Simulation summary

formula & symmetry & theory & remark & result \\
\hline
Ge1 La1 Zn3 & #107 & r2SCAN meta-GGA & - & net magnetisation 0.00 μB per formula unit \\
Cr1 F6 Na2 & #147 & PBE+U & another spin order may be lower & magnetic moment per formula unit 2.00 μB \\
Sc3Zn2Al & Cmmm & r2SCAN meta-GGA & - & net moment 0.00 μB/formula unit \\
Fe1 Ir8 & #139 & r2SCAN meta-GGA & - & total magnetic moment 1.95 μB/formula unit \\
half-Heusler LiMgBi & - & r²SCAN+rVV10 & - & net magnetic moment 0.00 μB per formula unit \\
Lu2 S5 Sr2 & #38 & r²SCAN+rVV10 & - & total magnetic moment 0.00 μB/formula unit \\
O6 Ru2 Ti1 & #65 & r2SCAN meta-GGA & - & net moment per formula unit 0.03 μB \\
Ag1 Cl6 Pb1 U1 & #147 & r²SCAN+rVV10 & - & total spin moment per formula unit 0.00 μB \\
Be1 F5 Sb1 & #85 & r²SCAN+rVV10 & - & magnetic moment 0.00 μB per formula unit \\
Rh(O2)F4 & P-1 & r²SCAN+rVV10 & - & magnetic moment 0.00 μB/formula unit \\
ZrHf3TaCo & Imm2 & r2SCAN meta-GGA & another spin order may be lower & net magnetisation 0.71 μB per formula unit \\
rutile FeF$_{2}$ & #136 & revTPSS & in its own antiferromagnetic order & net magnetic moment 0.00 μB per formula unit \\
Fe6CoNi2Pd3 & C2/m & DFT-LDA & another spin order may be lower & net moment per formula unit 19.50 μB \\
Pd1 Sb1 Zr1 & #129 & r2SCAN meta-GGA & - & magnetic moment 0.00 μB/formula unit \\
Co5 Ir1 Ni3 & #157 & PBEsol+SOC & another spin order may be lower & total magnetic moment per formula unit 10.19 μB \\
Cl1 I1 Zr1 & #10 & r²SCAN+rVV10 & - & total spin moment 0.00 μB per formula unit \\
Al2 N1 O1 Ti4 & #164 & r2SCAN meta-GGA & - & magnetic moment 0.00 μB/formula unit \\
Al1 In2 & #129 & r2SCAN meta-GGA & - & net moment 0.00 μB/formula unit \\
LaHSe & P-62m & DFT (PBE) & - & magnetic moment per formula unit 0.00 μB \\
Be2 Si1 V3 & #63 & r2SCAN meta-GGA & - & total magnetic moment 0.00 μB per formula unit \\
natisite-type Li$_{2}$TiGeO$_{5}$ & - & r²SCAN+rVV10 & - & magnetic moment 0.00 μB per formula unit \\
Rh1 Te1 Y1 & #216 & r²SCAN+rVV10 & - & net magnetic moment 0.00 μB/formula unit \\
Fe2 Ge8 Ni1 Rh1 & #71 & HSE06 hybrid DFT & another spin order may be lower & total magnetic moment 1.86 μB/formula unit \\
Al1 Ni12 & #148 & r2SCAN meta-GGA & - & net magnetic moment 7.29 μB/formula unit \\
S3 Sr1 & #113 & r²SCAN+rVV10 & - & magnetic moment 0.00 μB/formula unit \\
Li1 Mn1 Rb1 Te2 & #119 & r²SCAN+rVV10 & - & net magnetic moment 0.00 μB/formula unit \\
Ge3 Ni5 & #15 & r2SCAN meta-GGA & - & magnetic moment 0.00 μB/formula unit \\
Fe3GaN & Pm-3m & DFT (PBEsol) & doubtful & magnetic moment 4.60 μB per formula unit \\
Si4 Zr5 & #92 & DFT (PBEsol) & - & total magnetic moment per formula unit 0.00 μB \\
RbCr2SbTe2 & P-6m2 & r²SCAN+rVV10 & - & magnetic moment per formula unit 0.00 μB \\
trirutile Li$_{2}$TiF$_{6}$ & - & r2SCAN meta-GGA & - & magnetic moment 0.00 μB per formula unit \\
Na5 Te1 & #59 & r2SCAN meta-GGA & - & total magnetic moment 0.00 μB per formula unit \\